Calculated properties

crystal; space group; functional; remark; result
Li2CdGeS4; Pmn21; AM05; -; volume of the unit cell (Z = 2) 340.6 Å³
spinel nickel thioindate; -; DFT-PBEsol; not the ground state; volume of the conventional unit cell (Z = 8) 1116 Å³
cubic CsRbAuBr; F-43m; PET-MAD-S 1.6+D3(BJ) (machine-learned potential); -; "unit cell volume 585.2 Å³; number of formula units Z 4"
orthorhombic Ti3TaSi4; Pmmm; MACE-MPA-0 (machine-learned potential); -; conventional cell volume (8 atoms) 118.7 Å³
monoclinic Ba2GeTe2Se2; P2_1/m; r2SCAN+rVV10; -; volume of the unit cell (Z = 2) 472.6 Å³
monoclinic InGaAl4Se6; Cm; r2SCAN+D3(BJ); -; volume of the unit cell (24 atoms) 620.8 Å³
tetragonal Mg2AgGaS4; I-42m; DFT-r2SCAN; -; "unit-cell volume 353.7 Å³; number of atoms in the cell 16"
monoclinic Mg2Cd4S3Se3; P2/m; DFT-PBEsol; -; cell volume (12 atoms) 244.2 Å³
CoGe2; Cmce; DFT-r2SCAN; -; "volume of the unit cell 338.9 Å³; number of formula units Z 8"
BiTiNbO6; Pna21; r2SCAN+rVV10; -; unit cell volume (Z = 4) 438.8 Å³
AgGaSO5; C2/c; DFT-PBEsol; -; unit cell volume (Z = 4) 372.6 Å³
monoclinic LaCe2Sn3Bi6; C2/m; DFT-PBEsol; -; unit cell volume (Z = 2) 671.9 Å³
tetragonal Na2CuAsS4; I-4; DFT-r2SCAN; -; "cell volume V 354.1 Å³; number of formula units Z 2"
rhombohedral ordered Sr0.5Ca0.5S; R-3m; PBEsol+D3; -; "unit cell volume (hexagonal axes, 12 atoms) 289.6 Å³; volume per atom 24.14 Å³"
tetragonal Ru4Zn2AlGe; P4/mmm; DFT-PBEsol; -; "unit cell volume 105.6 Å³; number of formula units Z 1"
tetragonal TiRe2; I4/mmm; DFT-PBE; -; unit cell volume (Z = 2) 90.54 Å³